Calculated properties

## Ag2GeS4Sr (I222, #23), n-type carriers
HSE06 + spin-orbit coupling results
maximum PF/τ at 300 K with a Seebeck coefficient of at least 100 μV/K in magnitude: 2.2 ×10¹⁰ W/(m K² s)
maximum PF/τ at 600 K with a Seebeck coefficient of at least 100 μV/K in magnitude: 8.9 ×10¹⁰ W/(m K² s)
maximum PF/τ at 900 K with a Seebeck coefficient of at least 100 μV/K in magnitude: 25 ×10¹⁰ W/(m K² s)

## CrB-type VB (Cmcm), electrons
HSE06 + spin-orbit coupling results
maximum S²σ/τ at 300 K: 12 ×10¹⁰ W/(m K² s)
maximum S²σ/τ at 600 K: 34 ×10¹⁰ W/(m K² s)
maximum S²σ/τ at 900 K: 55 ×10¹⁰ W/(m K² s)

## SeTeZn2 (Cm, #8), p-type carriers
HSE06 + spin-orbit coupling results
maximum PF/τ at 300 K with a Seebeck coefficient of at least 100 μV/K in magnitude: 4.2 ×10¹⁰ W/(m K² s)

## AsBi3S6 (Cmc21, #36), n-type carriers
r²SCAN + spin-orbit coupling results
remark: The undoped crystal's own electrons and holes change the coefficient by 10 μV/K or more up to 10¹⁸ per cm³ at 900 K, and the second set's often at heavier doping and lower temperature too. Those values hang on the gap, and on giving electrons and holes the same relaxation time. r2SCAN usually makes a gap too narrow. HSE06 gives these bands a gap of 1.38 eV
maximum S²σ/τ at 300 K: 13 ×10¹⁰ W/(m K² s)
maximum S²σ/τ at 600 K: 17 ×10¹⁰ W/(m K² s)
maximum S²σ/τ at 900 K: 18 ×10¹⁰ W/(m K² s)

## C4H12F2Ga2N2O8P2 (P-1, #2), p-type carriers
HSE06 + spin-orbit coupling results
remark: The holes are so heavy that they may hop rather than move in bands, which the calculation assumes
maximum S²σ/τ at 300 K: 9.4 ×10¹⁰ W/(m K² s)
maximum S²σ/τ at 600 K: 11 ×10¹⁰ W/(m K² s)
maximum S²σ/τ at 900 K: 11 ×10¹⁰ W/(m K² s)

## AlCHo3 (Pm-3m, #221), p-type carriers
r²SCAN + spin-orbit coupling results
remark: The undoped crystal's own electrons and holes change the coefficient by 10 μV/K or more up to 10²⁰ per cm³ at 300 K, up to 10²¹ at 600 K and up to 10²¹ at 900 K, and the second set's often at heavier doping and lower temperature too. Those values, of which some even have their sign reversed, hang on the overlap, and on giving electrons and holes the same relaxation time. r2SCAN can close a real gap. In the DFT code and without spin-orbit coupling, HSE06 gives these bands no gap
maximum S²σ/τ at 300 K: 8.0 ×10¹⁰ W/(m K² s)
maximum S²σ/τ at 600 K: 21 ×10¹⁰ W/(m K² s)
maximum S²σ/τ at 900 K: 21 ×10¹⁰ W/(m K² s)

## BaLa2TiN4 (Cmcm), holes
HSE06 + spin-orbit coupling results
maximum S²σ/τ at 300 K: 12 ×10¹⁰ W/(m K² s)
maximum S²σ/τ at 600 K: 20 ×10¹⁰ W/(m K² s)
maximum S²σ/τ at 900 K: 27 ×10¹⁰ W/(m K² s)

## GaInSe3TeZn (P1, #1), n-type carriers
r²SCAN + spin-orbit coupling results
maximum S²σ/τ at 300 K: 2.2 ×10¹⁰ W/(m K² s)
maximum S²σ/τ at 600 K: 8.9 ×10¹⁰ W/(m K² s)
maximum S²σ/τ at 900 K: 20 ×10¹⁰ W/(m K² s)

## Ag2SiO3 (P212121), electrons
r²SCAN + spin-orbit coupling results
remark: The undoped crystal's own electrons and holes change the coefficient by 10 μV/K or more up to 10¹⁸ per cm³ at 900 K, and the second set's often at heavier doping and lower temperature too. Those values hang on the gap, and on giving electrons and holes the same relaxation time. r2SCAN usually makes a gap too narrow. HSE06 gives these bands a gap of 2.00 eV
maximum S²σ/τ at 300 K: 3.0 ×10¹⁰ W/(m K² s)
maximum S²σ/τ at 600 K: 8.2 ×10¹⁰ W/(m K² s)
maximum S²σ/τ at 900 K: 15 ×10¹⁰ W/(m K² s)

## O5SiW (C2/c, #15), p-type carriers
r²SCAN + spin-orbit coupling results
maximum S²σ/τ at 300 K: 17 ×10¹⁰ W/(m K² s)
maximum S²σ/τ at 600 K: 29 ×10¹⁰ W/(m K² s)
maximum S²σ/τ at 900 K: 35 ×10¹⁰ W/(m K² s)

## As4HgMgSn2 (I-4, #82), n-type carriers
r²SCAN + spin-orbit coupling results
remark: The undoped crystal's own electrons and holes change the coefficient by 10 μV/K or more up to 10¹⁸ per cm³ at 600 K and up to 10¹⁸ at 900 K, and the second set's often at heavier doping and lower temperature too. Those values hang on the gap, and on giving electrons and holes the same relaxation time. r2SCAN usually makes a gap too narrow. HSE06 gives these bands a gap of 0.41 eV
maximum PF/τ at 300 K with a Seebeck coefficient of at least 100 μV/K in magnitude: 0.44 ×10¹⁰ W/(m K² s)
maximum PF/τ at 600 K with a Seebeck coefficient of at least 100 μV/K in magnitude: 1.5 ×10¹⁰ W/(m K² s)
maximum PF/τ at 900 K with a Seebeck coefficient of at least 100 μV/K in magnitude: 3.1 ×10¹⁰ W/(m K² s)

## epsilon-GaSe, n-type carriers
r²SCAN + spin-orbit coupling results
maximum S²σ/τ at 300 K: 19 ×10¹⁰ W/(m K² s)
maximum S²σ/τ at 600 K: 52 ×10¹⁰ W/(m K² s)
maximum S²σ/τ at 900 K: 89 ×10¹⁰ W/(m K² s)

## ScAlWO6 (P-31c), electrons
r²SCAN + spin-orbit coupling results
maximum S²σ/τ at 300 K: 15 ×10¹⁰ W/(m K² s)
maximum S²σ/τ at 600 K: 23 ×10¹⁰ W/(m K² s)
maximum S²σ/τ at 900 K: 24 ×10¹⁰ W/(m K² s)

## AsIn2P (P-4m2, #115), p-type carriers
HSE06 + spin-orbit coupling results
maximum PF/τ at 300 K with a Seebeck coefficient of at least 100 μV/K in magnitude: 6.8 ×10¹⁰ W/(m K² s)
maximum PF/τ at 600 K with a Seebeck coefficient of at least 100 μV/K in magnitude: 30 ×10¹⁰ W/(m K² s)

## Na2H4Te2O7 (P-1), electrons
HSE06 + spin-orbit coupling results
maximum S²σ/τ at 300 K: 12 ×10¹⁰ W/(m K² s)
maximum S²σ/τ at 600 K: 19 ×10¹⁰ W/(m K² s)
maximum S²σ/τ at 900 K: 22 ×10¹⁰ W/(m K² s)

## BaSe2O5 (P21/c), electrons
HSE06 + spin-orbit coupling results
maximum S²σ/τ at 300 K: 13 ×10¹⁰ W/(m K² s)
maximum S²σ/τ at 600 K: 24 ×10¹⁰ W/(m K² s)
maximum S²σ/τ at 900 K: 31 ×10¹⁰ W/(m K² s)